Simulation summary

[PBE] Rh₂LaGe₂ (space group I4/mmm, no. 139): density of electronic states g(E) within roughly 0.2 eV on either side of the Fermi level = 0.575 states/eV per atom
[r2SCAN] Ru₃ErC (space group Pm3̄m, no. 221): Allen-Dynes logarithmic average frequency ω_ln calculated with the r2SCAN functional = 21.8 meV, r2SCAN product λ⟨ω²⟩ of EPC constant and mean square phonon frequency = 153 meV², pair-breaking current density in the absence of defects = 0 MA/cm²
[a learned potential, quasi-harmonic to first order, on a structure that the potential relaxed and DFT didn't] Ga₃ZnTb₂ (space group P3m1, no. 156): mean linear thermal expansivity at 300 K calculated with a machine-learned force field (MLFF) = 14.5 ppm/°C, average Grüneisen parameter at 300 K from a machine-learning potential = 1.70, thermal pressure coefficient at 300 K from a machine-learning potential = 3.38 MPa/K, a-axis CTE at 300 K (MLIP) = 5.4 ppm/°C, b-axis CTE at 300 K (ML potential) = 5.4 ppm/°C, MLIP-predicted c-axis CTE at 300 K = 32.8 ppm/°C
[r2SCAN+rVV10 with independent particles and HSE06's gap, at long wavelengths] Cs2Pd3S4 (space group Fmmm): static birefringence Δn (IPA) = 0.038, zero-frequency IPA refractive index n(0) = 2.50
[r2SCAN] Ga₂CoMg (space group Pnma, no. 62): formation energy from the elements = -0.22 eV atom⁻¹
[r2SCAN] orthorhombic perovskite MgNaF₃: static dielectric constant κ = 6.8
[WC] KSbN₂O₈ (space group R3̄, no. 148): m_h* (harmonic average over directions) = 2.740 m_0
[r2SCAN+rVV10] Janus SnSSe, 2D form, 3-layer-thick film: cleavage energy E_cl = 0.29 J m⁻²
[HSE06] GaCd₂YS₄ (space group P3̄m1, no. 164): calculated minimum vertical gap between the valence and conduction bands = 1.98 eV, theoretical density = 4.28 g/cm^3, E_hull (compound itself excluded from the hull) = 108 meV/atom
[r2SCAN] Cr₃CP (space group Cmcm, no. 63): average volume per atom = 11.4 Å3/atom
[PBE] MnNb3O6 (space group Immm): maximum magnetic moment on an individual atom = 4.12 Bohr magnetons, saturation magnetic polarisation J_s = 0.00 T, magnitude of the spin polarisation P at the Fermi energy = 0.0 %, energy change from FM to the most stable non-FM ordering = -17 meV per magnetic atom
[PBEsol] B1 ZrC: ρ(300 K) = 16.1 micro-ohm cm; vs observed: resistivity = 43 μΩ cm (cubic, approximate)